Calculated properties

trigonal Sn$_{3}$BiSbSe$_{6}$ (P312) by DFT-PBEsol => unit cell volume (Z = 1) 310.8 Å³
beta-Nb$_{2}$N by DFT-PBEsol => unit cell volume 118.7 Å³, number of formula units Z 3
hexagonal PtGa (P6$_{3}$/mmc) by DFT (r2SCAN) => unit cell volume (Z = 2) 67.48 Å³
tetragonal CuHg$_{2}$AlS$_{4}$ (I-4) by AM05 => unit cell volume 344.3 Å³, number of atoms in the cell 16, volume per atom 21.52 Å³
trigonal PdO$_{2}$ (P-3m1) by r2SCAN+rVV10 => unit cell volume 33.36 Å³, number of atoms in the cell 3
orthorhombic PdCu$_{14}$Zn (Amm2) by DFT (r2SCAN) => unit cell volume (32 atoms) 377.9 Å³, volume per atom 11.81 Å³
trigonal GaSiO$_{3}$ (P-31m) by r2SCANh => unit cell volume 113.4 Å³, number of formula units Z 2
T-La$_{2}$CuO$_{4}$ (I4/mmm) by r2SCAN+rVV10 => unit cell volume 186.6 Å³, number of formula units Z 2
hexagonal Hf$_{2}$GaC (P6$_{3}$/mmc) by PET-OMat-S (machine-learned potential) => unit cell volume 131.9 Å³, number of atoms in the cell 8, volume per atom 16.48 Å³
Li6PO5F (F-43m) by DFT (r2SCAN) => unit cell volume (52 atoms) 529.0 Å³
SnGeSe4 (I-4) by PET-OMAD-S (machine-learned potential) => unit cell volume (12 atoms) 337.5 Å³, volume per atom 28.12 Å³
orthorhombic TiV$_{2}$Cr (Immm) by DFT (r2SCAN) => unit cell volume 112.8 Å³, number of atoms in the cell 8
orthorhombic Rb$_{3}$CrI$_{5}$Cl (Amm2) by r2SCAN+rVV10 => unit cell volume (20 atoms) 884.4 Å³
Au3Si (Fm-3m) by DFT (r2SCAN) => unit cell volume (16 atoms) 276.3 Å³
tetragonal Zr$_{3}$Pd$_{4}$Sb$_{4}$ (I-42m) by DFT (r2SCAN) => unit cell volume (Z = 2) 504.7 Å³
tetragonal Cd$_{2}$ZnSe$_{2}$Te (I-4m2) by Stillinger-Weber (force field) => unit cell volume (12 atoms) 333.5 Å³